{"compound": "VTc₂Sb", "space_group": "No. 225", "method": "r2SCAN+rVV10", "cell volume (Z = 4) [Å³]": 239.4}
{"compound": "CaO", "space_group": "No. 63", "method": "r²SCAN", "conventional cell volume (16 atoms) [Å³]": 238.6}
{"compound": "MgSe", "space_group": "I-43d", "method": "r²SCAN", "cell volume V [Å³]": 607.9, "number of atoms in the cell": 24, "volume per atom [Å³]": 25.33}
{"compound": "InGeSb", "space_group": "No. 186", "method": "MACE-MPA-0 (machine-learned potential)", "cell volume [Å³]": 162.9, "number of atoms in the cell": 6, "volume per atom [Å³]": 27.15}
{"compound": "WMoS₂Se₂", "space_group": "No. 187", "method": "GFN1-xTB (tight binding)", "volume of the unit cell [Å³]": 109.2, "number of formula units Z": 1}
{"compound": "Ti4Si3C", "space_group": "Pm-3m", "method": "PET-MAD-S 1.6 (machine-learned potential)", "cell volume [Å³]": 117.7, "number of atoms in the cell": 8}
{"compound": "ordered Rb₂Ba₀.₅Ca₁.₅ZrO₅", "space_group": "No. 5", "method": "r²SCAN", "volume of the unit cell [Å³]": 649.2, "number of atoms in the cell": 40}
{"compound": "C8H8Br4", "space_group": "P21/c", "method": "HSE06+D3", "conventional cell volume (Z = 2) [Å³]": 554.3, "volume per atom [Å³]": 13.86}
{"compound": "rock-salt ScSb", "space_group": "Fm-3m", "method": "PBEsol", "cell volume V [Å³]": 196.0, "number of atoms in the cell": 8}
{"compound": "Mo₂CoAs₃", "space_group": "No. 62", "method": "r2SCAN+rVV10", "unit cell volume [Å³]": 367.7, "number of formula units Z": 4}
{"compound": "AgSiAs", "space_group": "No. 160", "method": "r2SCAN+D4", "conventional cell volume (hexagonal axes, 9 atoms) [Å³]": 204.2}
{"compound": "PbBiO4", "space_group": "P312", "method": "r²SCAN", "unit cell volume [Å³]": 276.7, "number of formula units Z": 3}
{"compound": "ZrFePdSi₂", "space_group": "No. 119", "method": "PET-OMat-S (machine-learned potential)", "unit cell volume [Å³]": 148.3, "number of formula units Z": 2}
{"compound": "AlZrSe", "space_group": "No. 129", "method": "r²SCAN", "volume of the unit cell (6 atoms) [Å³]": 124.2, "volume per atom [Å³]": 20.69}
{"compound": "AsSe₂", "space_group": "No. 12", "method": "r2SCAN+rVV10", "volume of the unit cell [Å³]": 323.2, "number of atoms in the cell": 12, "volume per atom [Å³]": 26.93}
{"compound": "SrPdSn₃", "space_group": "No. 107", "method": "r²SCAN", "cell volume V [Å³]": 263.4, "number of atoms in the cell": 10}